1. Ta8AlGaGe2 (P422), (001) biaxial strain, ε = +1.2%: GGA-PBEsol volume 16.8 Å³/atom